DFT results

Within DFT (PBEsol), rock-salt BaSe in Fm-3m (-2% uniaxial strain along [111]) is found to have a minimum optical phonon frequency ω_min at the Γ point (imaginary modes negative) of 107.6 cm^-1, a κ_l,avg (300 K) of 8.537 W/(m·K), a phonon thermal conductivity κ_ph in the plane normal to c at room temperature of 8.514 W/(m·K), a κ_L,c(300 K) of 8.585 W/(m·K) and an orientation-averaged phonon thermal conductivity at room temperature for isotopically pure material of 8.757 W/(m·K).

GaInScN3 in P3m1 was studied in DFT (PBE), where its volume equals 11.5 Å³ per atom.

Within DFT (r2SCAN), copper aluminum oxide in Fd-3m is found to have a ΔE_f of -1.89 eV atom⁻¹.

Within DFT (r2SCAN), Al6Ca in Cmmm is found to have a magnetization M of 0.00 μB per atom.

Within DFT (PBEsol), ordered Mg0.5Zn0.5O in P3m1 is found to have a minimum optical phonon frequency ω_min at the Γ point (imaginary modes negative) of 131.1 cm^-1, a κ_l,avg (300 K) of 41.33 W/(m·K), a phonon thermal conductivity κ_ph in the plane normal to c at room temperature of 45.78 W/(m·K), a κ_L,c(300 K) of 32.43 W/(m·K) and an orientation-averaged phonon thermal conductivity at room temperature for isotopically pure material of 45.00 W/(m·K).

Within MACE-MPA-0 (machine-learned potential), ordered Sc0.75Al0.25N in I4/mmm (biaxially strained by +1% in the (001) plane) is found to have a ΔE vs. the undeformed cell of 2.671 meV atom⁻¹ and an average in-plane stress (σ_xx + σ_yy)/2 (tensile > 0) of 3.875 GPa.

AcNaO2 in R-3m (element: Na) was studied in r²SCAN, harmonic, where its lowest Γ-point optical phonon frequency (r2SCAN, negative if imaginary) equals 80 cm^-1, its highest q = 0 phonon frequency from the analytic part of the r2SCAN dynamical matrix equals 400 cm^-1, its ω_min at cell-doubling q-points (r2SCAN, negative if imaginary) equals -38 cm^-1, its frequency of the most unstable phonon mode from r2SCAN (negative, or 0 if all modes are stable) equals -38 cm^-1 and its highest lattice vibrational frequency from the r2SCAN meta-GGA equals 483 cm^-1.

Within r²SCAN with spin-orbit coupling, Bi2TlAu3 in P-6m2 is found to have an average spin splitting at the Fermi level (r2SCAN) of 112 meV.

Within r²SCAN, of the electrons alone, at long wavelengths, YTl2LiCl6 in Fm-3m is found to have a linear birefringence of 0.000 and a refraction index of 1.870.

CaC2-type yttrium dicarbide was studied in DFT (r2SCAN), where its ρ_0λ within the basal plane equals 12.57 10⁻¹⁶ Ω m² and its c-axis resistivity–mean free path product equals 8.155 10⁻¹⁶ Ω m².

A freestanding sheet of vanadium disulfide was studied in DFT-LDA, where its DOS near E_F (about ±0.2 eV) equals 0.965 states/eV per atom and its maximum local spin moment equals 0.000 Bohr magnetons.

Within r²SCAN+rVV10, HfPb3SiS7 in P-1 is found to have a ΔE_f of -0.81 eV atom⁻¹.